With r2SCAN+U, we obtain for strontium cobaltite [R-3m, #166] an ε′(633 nm) of -3.7 and an imaginary part of the dielectric function at 633 nm of 9.2.
With DFT (r2SCAN), we obtain for VMo2Cr [P4/mmm] an ε′(633 nm) of 0.29 and an imaginary part of the dielectric function at 633 nm of 36.
With DFT (r2SCAN), we obtain for LaMgPt4Al2 [R-3m] an ε′(633 nm) of -13 and an imaginary part of the dielectric function at 633 nm of 21.
With DFT (r2SCAN), we obtain for Al2 Co1 Ir2 Mn1 V2 [P-4m2, #115] an ε′(633 nm) of 8.4 and an imaginary part of the dielectric function at 633 nm of 18.